{"compound": "monoclinic La4PdSe3", "space_group": "P2/c, #13", "method": "r2SCAN+rVV10", "atomic volume [Å^3/atom]": 28.2}
{"compound": "VIr3 (110) on In4Sn3O12 (100)", "method": "r2SCAN+rVV10", "remark": "this method failed a lab check: work of separation", "work of separation W_sep [J/m²]": 2.46}
{"compound": "Cs2TlLaBr6", "space_group": "P21/c", "method": "r2SCAN+rVV10", "La 4f orbital occupancy per atom": 0.2, "centre of gravity of the occupied La 4f states with respect to the top of the valence band [eV]": -1.12, "Br 4p orbital occupancy per atom": 5.5, "centre of gravity of the occupied Br 4p states with respect to the top of the valence band [eV]": -1.43}
{"compound": "wurtzite GaN", "system": "point defect P_N", "method": "HSE06 hybrid DFT", "spin magnetic moment in the +1 charge state [μB]": 1, "spin magnetic moment in the 0 charge state [μB]": 0}
{"compound": "tetragonal Ca5PdAu4", "space_group": "P4/mmm, #123", "method": "r2SCAN meta-GGA", "DOS at the Fermi level [per eV per atom]": 0.55}
{"compound": "Ag2HgGeTeS3", "space_group": "Cm", "method": "r2SCAN + spin-orbit coupling", "remark": "The undoped crystal's own electrons and holes change the coefficient by 10 μV/K or more up to 10¹⁸ per cm³ at 300 K, up to 10¹⁹ at 600 K and up to 10²⁰ at 900 K, and the second set's often at heavier doping and lower temperature too. Those values, of which some even have their sign reversed, hang on the gap, and on giving electrons and holes the same relaxation time. r2SCAN usually makes a gap too narrow. HSE06 gives these bands a gap of 0.80 eV", "intrinsic thermopower along the third most conductive direction at 300 K [μV K⁻¹]": -431, "intrinsic thermopower along the third most conductive direction at 600 K [μV K⁻¹]": -234, "intrinsic thermopower along the third most conductive direction at 900 K [μV K⁻¹]": -180}
{"compound": "trigonal Pb2(BO3)Br", "space_group": "P321, #150", "system": "mobile holes (h⁺)", "method": "HSE06 + spin-orbit coupling", "thermoelectric power (TEP) at 600 K with doping of 1e+18 per cubic centimetre [μV K⁻¹]": 739, "thermoelectric power (TEP) at 600 K with doping of 1e+19 per cubic centimetre [μV K⁻¹]": 541, "thermoelectric power (TEP) at 600 K with doping of 1e+20 per cubic centimetre [μV K⁻¹]": 345, "thermoelectric power (TEP) at 600 K with doping of 1e+21 per cubic centimetre [μV K⁻¹]": 162}
{"compound": "kochkarite (PbBi4Te7)", "experimental value": "band gap 0.2 eV", "method": "HSE06+D3", "calculated energy gap [eV]": 0.68}
{"compound": "V2Fe3Ge2", "space_group": "R3m", "system": "at 600 K", "method": "r2SCAN meta-GGA", "κ_lat (a axis) [W/(m·K)]": 9.3, "κph ∥ b [W/(m·K)]": 9.3, "lattice part of the thermal conductivity along c [W/(m·K)]": 8.2}
{"compound": "hexagonal Sc4SbS3 (10-11) surface", "space_group": "P63/mmc, #194", "method": "r2SCAN meta-GGA", "molecular NH3 adsorption energy (DFT, r2SCAN) [eV]": -1.28}
{"compound": "trigonal BaCu2GeSe4", "space_group": "P3121, #152", "method": "an optimally tuned hybrid (PBE-based)", "tuned short-range exact-exchange mixing parameter [%]": 33.5, "spread of the Wannier function used for tuning [Å²]": 2.58}
{"compound": "rippite (KNbSi2O7)", "method": "r2SCAN meta-GGA", "remark": "signs depend on the cell's orientation", "optical-phonon contribution to the Pockels tensor element r33 [pm/V]": -8.17, "optical-phonon contribution to the Pockels tensor element r51 [pm/V]": -2.41, "optical-phonon contribution to the Pockels tensor element r13 [pm/V]": -1.18}
{"compound": "Tc(HF2)F4", "space_group": "P-1", "method": "r2SCAN+rVV10", "principal EFG component Vzz at the Tc site [×10²¹ V/m²]": 0.96, "(Vxx − Vyy)/Vzz at the Tc site": 0.72, "Tc quadrupolar coupling magnitude [MHz]": 2.99, "maximum technetium nuclear quadrupole resonance (NQR) frequency [MHz]": 0.477, "principal EFG component Vzz at the H site [×10²¹ V/m²]": 0.98, "(Vxx − Vyy)/Vzz at the H site": 0.23}
{"compound": "Ag3P11", "space_group": "Cm", "system": "+2% biaxial strain in the (100) plane, other dimensions held", "method": "r2SCAN meta-GGA", "⟨dNN⟩ [Å]": 2.271, "d_min(P–first shell) [Å]": 2.189}
{"compound": "V2GaC (0001) on rhombohedral InSe (0001)", "method": "r2SCAN+rVV10", "shortest interatomic distance across the interface [Å]": 2.39, "interface dipole barrier [eV]": -0.37}
{"compound": "Cs2GaSb2", "space_group": "Pnma", "method": "r2SCAN+rVV10 shifted to the HSE06 gap", "na(589 nm)": 3.10, "nb(589 nm)": 2.59, "refractive index nc at 589 nm": 3.53}
{"compound": "trigonal LaYZn2Ga2", "space_group": "P-3m1, #164", "method": "SevenNet-l3i5 (machine-learned potential)", "remark": "without LO-TO splitting", "ω_max(Γ) [cm⁻¹]": 182}
{"compound": "hexagonal MoSeS", "space_group": "P-6m2, #187", "method": "r2SCAN meta-GGA", "powder SHG coefficient [pm/V]": 7.59, "d_max for E(2ω) ∥ E(ω) [pm/V]": 11.0, "Miller coefficient [pm/V]": 0.005}
{"compound": "rhombohedral MgSO3", "space_group": "R-3, #148", "method": "r2SCAN shifted to the HSE06 gap", "ordinary index no at 589 nm (E ⊥ c)": 1.72, "refractive index nc at 589 nm": 1.71}
{"compound": "hexagonal Ba2IrNbO6", "space_group": "P63mc, #186", "method": "HSE06 hybrid DFT", "calculated energy gap [eV]": 3.29}
{"compound": "tetragonal ordered Mg0.5Hg0.5S", "space_group": "P-4m2, #115", "method": "r2SCAN+rVV10", "B0 [GPa]": 61}
{"compound": "CaPtGe", "space_group": "P21/c", "method": "r2SCAN meta-GGA", "⟨q_Bader⟩(Ca) [e]": 1.43, "⟨q_Bader⟩(Pt) [e]": -1.28, "⟨q_Bader⟩(Ge) [e]": -0.15}
{"compound": "Sr2ScTaO6", "space_group": "P21/c", "method": "r2SCAN meta-GGA", "conduction-band effective mass normal to the (001) plane [mₑ]": 0.72, "me* along b [mₑ]": 0.86, "effective mass of electrons along the crystallographic a axis [mₑ]": 0.95}
{"compound": "orthorhombic TiVO4", "space_group": "Pmn21, #31", "system": "at 300 kelvin", "method": "r2SCAN+U", "κ_lat (a axis) [W/(m·K)]": 14, "κph ∥ b [W/(m·K)]": 14, "lattice part of the thermal conductivity along c [W/(m·K)]": 7.7}
{"compound": "orthorhombic Ca2SnGeN4", "space_group": "Pmn21, #31", "method": "r2SCAN meta-GGA", "me* [mₑ]": 0.22}
{"compound": "monoclinic Sr3N2", "space_group": "C2/m, #12", "method": "r2SCAN meta-GGA", "remark": "without LO-TO splitting", "ω_max(Γ) [cm⁻¹]": 474}
{"compound": "Fe4CoSi", "space_group": "P4/mmm", "method": "r2SCAN meta-GGA", "optical dielectric constant (real part, 633 nm)": -0.17, "dielectric loss factor ε″ at 633 nm wavelength": 30}
{"compound": "monoclinic Ba8RhAu2Sn", "space_group": "P2/m, #10", "method": "r2SCAN meta-GGA", "⟨q_Bader⟩(Ba) [e]": 0.94, "⟨q_Bader⟩(Rh) [e]": -1.98, "⟨q_Bader⟩(Au) [e]": -1.72, "⟨q_Bader⟩(Sn) [e]": -2.13}
{"compound": "V (110) on MoO3 (100)", "method": "r2SCAN+rVV10", "shortest interatomic distance across the interface [Å]": 1.84, "interface dipole barrier [eV]": -1.58}
{"compound": "Hg2PoTe", "space_group": "Pbam", "method": "r2SCAN+rVV10", "atomic volume [Å^3/atom]": 34.5}
{"compound": "CuHg2BS4", "space_group": "I-4", "method": "r2SCAN meta-GGA", "energy separation ΔE to the next valence band [eV]": 0.00}
{"compound": "Sc13Hf15N29", "space_group": "Cm", "method": "r2SCAN+rVV10", "shear modulus of elasticity [GPa]": 180, "elastic modulus (E) [GPa]": 433}